PBEsol predicts that face-centered cubic Au has a cell volume V of 67.91 Å³, a number of atoms in the cell of 4 and a volume per atom of 16.98 Å³.
optB88-vdW gives cubic SrCl₂ a cell volume of 341.8 Å³ and a number of formula units Z of 4.
r2SCAN gives Ba₄IrCuZn₂ in P6̄m2, #187 a volume of the conventional unit cell (Z = 1) of 299.3 Å³.
r2SCAN gives BaLa₂ZnO₅ in I4/mcm, #140 a cell volume V of 552.6 Å³ and a number of atoms in the cell of 36.
PBEsol gives InGaAs₂ in Cm, #8 a volume of the conventional unit cell of 405.5 Å³ and a number of formula units Z of 4.
r2SCAN gives InHBr in C2/m, #12 a cell volume V (Z = 4) of 393.5 Å³.
rev-vdW-DF2 gives BiAs₂GaSe₂Te₄ in Pm, #6 a conventional cell volume of 560.4 Å³ and a number of atoms in the cell of 20.
r2SCAN gives ScAlO3 in P21/m a volume of the unit cell (Z = 2) of 118.4 Å³.
LDA gives Au₂HgSiS₂Se₂ in Fmm2, #42 a unit cell volume (32 atoms) of 724.9 Å³.
r²SCAN+rVV10 gives SrGe₄ in P3̄m1, #164 a volume of the unit cell of 361.8 Å³ and a number of atoms in the cell of 15.
r²SCAN+U gives NaMnF₄ in Cmm2, #35 a unit-cell volume (36 atoms) of 468.4 Å³ and a volume per atom of 13.01 Å³.
r2SCAN predicts that Fe₂MnPd in Fm3̄m, #225 has a volume of the unit cell (Z = 4) of 214.8 Å³ and a volume per atom of 13.42 Å³.
r2SCAN predicts that ordered CsNaCdTe₁.₅Se₀.₅ in C2, #5 has a volume of the unit cell (20 atoms) of 710.8 Å³ and a volume per atom of 35.54 Å³.
PBE predicts that CsRh3Pb5 in P6/mmm has a unit cell volume of 280.2 Å³, a number of atoms in the cell of 9 and a volume per atom of 31.13 Å³.
optB88-vdW gives SiCl₃ in R3̄, #148 a conventional cell volume (hexagonal axes) of 666.6 Å³ and a number of formula units Z of 6.
PBEsol+D3(BJ) predicts that PS2 in C2/m has a volume of the unit cell of 203.9 Å³ and a number of atoms in the cell of 12.